- LaFI₂ (P6₃/mmc, #194), sheet, 2 layers: HSE06+D3 calculated band gap 3.8 eV
- K2Hg3Sn2S8 (Aea2): HSE06, corrected for spin-orbit coupling calculated band gap 2.4 eV [observed: band gap 2.39 eV (α, orthorhombic)]
- scandium molybdenum oxide Sc₂MoO₆ (P321, #150): an optimally tuned hybrid with spin-orbit coupling calculated band gap 3.9 eV
- intermetallic VCu (Pm3̄m, #221), on the lattice of VRu: SCAN calculated band gap 0.0 eV
- scandium aluminum nitride ScAlN₂ (I4₁/amd, #141), -0.75% biaxial strain in the (001) plane: DFT-HSE06 calculated band gap 2.1 eV
- intermetallic WRu (Imma, #74): vdW-DF-cx calculated band gap 0.0 eV [observed: WRu (phase not stated): band gap 0 eV (a metal, no gap)]
- strontium bismuth copper oxide Sr₂BiCu₃O₆ (P4/mmm, #123): DFT-HSE06 calculated band gap 2.3 eV
- Pb₆SeSTe₄ (C2/m, #12): evGW0@r2SCAN calculated band gap 1.0 eV